## BeAg2SiTe4 in I-42m, #121
Meep, on r2SCAN with the gap of HSE06 results
flat-lens zone efficiency at λ = 365 nm: 12.4 %

## ZnAlSbTe in R3m
Meep, on r2SCAN with the gap of HSE06 results
flat-lens zone efficiency at λ = 365 nm: 10.9 %